First-principles data

According to DFT (r2SCAN), YSc2N3 [P-3m1] has a volume per atom of 12 Å^3/atom.
At the DFT (r2SCAN) level, Ti5P3O [P63/mcm] shows a volume per atom of 13 Å^3/atom.